First-principles data

DFT (r2SCAN) run on SnHfS₄ in P2₁/m finished: unit cell volume = 255.4 Å³, number of atoms in the cell = 12, volume per atom = 21.28 Å³
RPBE run on Al₃Sc₂Y₃O₁₂ garnet finished: unit cell volume = 1966 Å³, number of formula units Z = 8
OFR2 run on Al₅CuAgPt in P3m1 finished: unit cell volume (Z = 1) = 124.7 Å³
PET-OMat-S (machine-learned potential) run on Mn3Co3In2 in P-4m2 finished: unit cell volume = 114.4 Å³, number of atoms in the cell = 8, volume per atom = 14.30 Å³
PET-OMAD-S (machine-learned potential) run on Ta₂O₅ in C2/m (remark: doubtful: a label or description may not fit the structure that was computed) finished: unit cell volume = 254.5 Å³, number of formula units Z = 2
r2SCAN+SOC run on Al₃Pt₂Y in P6/mmm finished: unit cell volume = 104.3 Å³, number of formula units Z = 1, volume per atom = 17.39 Å³
DFT (r2SCAN) run on PtNi₄Y₂As₃ in P-4m2 finished: unit cell volume = 158.8 Å³, number of formula units Z = 1
GFN1-xTB (tight binding) run on Al₂PAs in P-4m2 finished: unit cell volume = 85.81 Å³, number of formula units Z = 1
DFT (r2SCAN) run on InAl₃N₄ in Cm finished: unit cell volume (16 atoms) = 185.8 Å³
BLYP run on TaLiO₃ in P4/mbm finished: unit cell volume (10 atoms) = 118.8 Å³
GFN1-xTB (tight binding) run on GeSi4C5 in P3m1 finished: unit cell volume = 114.7 Å³, number of atoms in the cell = 10
PET-OMat-S (machine-learned potential) run on Ga₂Ni₄La₂Ca in C2/m finished: unit cell volume (18 atoms) = 351.4 Å³, volume per atom = 19.52 Å³
DFT (r2SCAN) run on TiCrAgS₄ in P2/m finished: unit cell volume = 265.0 Å³, number of atoms in the cell = 14
DFT (r2SCAN) run on NbTi₅C₂ in Pm finished: unit cell volume = 118.1 Å³, number of formula units Z = 1
DFT (r2SCAN) run on half-Heusler TiPtSn in F-43m finished: unit cell volume = 237.1 Å³, number of atoms in the cell = 12, volume per atom = 19.76 Å³
hybrid DFT (HSE06) run on InY₂S in R-3m finished: unit cell volume (hexagonal axes, Z = 3) = 299.0 Å³
DFT-PBEsol run on In₃Hg₂Cu₃Te₈ in P-4 finished: unit cell volume (Z = 1) = 492.1 Å³
PET-MAD-S 1.6 (machine-learned potential) run on Al₃P₂As in Imm2 finished: unit cell volume (12 atoms) = 255.5 Å³
PET-OMat-S (machine-learned potential) run on TaTi₂LaO₈ in I-4m2 finished: unit cell volume = 321.8 Å³, number of formula units Z = 2
DFT (LDA) run on AuLi₂Sb in F-43m finished: unit cell volume (Z = 4) = 270.4 Å³
MACE-MPA-0 (machine-learned potential) run on Sn3Si4C5 in P3m1 finished: unit cell volume (Z = 1) = 177.4 Å³
DFT-PBE run on Cd₂Hg₂BeTe₅ in R3m finished: unit cell volume (hexagonal axes) = 1016 Å³, number of atoms in the cell = 30
r2SCAN+rVV10 run on ZnCu₂Cl₄ in I-4 finished: unit cell volume = 289.7 Å³, number of formula units Z = 2
r2SCANh run on Sn₂Ga₂₇In₃O₄₈ in P1 finished: unit cell volume (80 atoms) = 880.0 Å³
MACE-MPA-0+D3(BJ) (machine-learned potential) run on ScSb3Ga4O12 in P2 finished: unit cell volume = 262.7 Å³, number of formula units Z = 1
WC run on fluorite-type PtAl2 in Fm-3m finished: unit cell volume = 206.5 Å³, number of atoms in the cell = 12
DFT (r2SCAN) run on Sc₇Si₃ in Pnma finished: unit cell volume (40 atoms) = 852.0 Å³
PET-OMAD-S (machine-learned potential) run on B1 KI finished: unit cell volume = 343.9 Å³, number of formula units Z = 4, volume per atom = 42.99 Å³
DFT (LDA) run on AlPtO₂ in R-3m finished: unit cell volume (hexagonal axes) = 120.6 Å³, number of atoms in the cell = 12
PBE+D3(BJ) run on MoSeTe in P63mc finished: unit cell volume (6 atoms) = 130.1 Å³
DFT (r2SCAN) run on MgHgS2 in Pmc21 finished: unit cell volume = 194.2 Å³, number of atoms in the cell = 8
r2SCAN+rVV10 run on AuNa₃S₂ in R-3c finished: unit cell volume (hexagonal axes) = 816.8 Å³, number of formula units Z = 6